Calculations on amorphous Al56Zr17La16Ti11 oxide with r2SCAN+rVV10 (remark: a learned potential made the glass; this method failed its lab check; its conductivities tend to be low) yield an Allen–Feldman thermal conductivity κ_AF at room temperature of 1.02 W/(m·K) and a thermal diffusivity (300 K) of 0.424 mm²/s.

Calculations on a neutral Mg-site vacancy in Zr3MgN in Pm-3m, no. 221 (35-atom supercell) with BEEF-vdW yield a near-Fermi-level density of states (DOS, window half-width ≈ 0.4 eV) of 0.646 states/eV per atom.

With r2SCAN, we obtain for GaAsO4·H2O in C2/c, no. 15 an average Bader charge of Ga of 2.07 e, an average Bader charge of H of 0.66 e, an average Bader charge of As of 2.88 e and an average Bader charge of O of -1.26 e.

With r2SCAN, we obtain for Ni4Y3As4 in Immm, no. 71 an incompressibility of 122 GPa.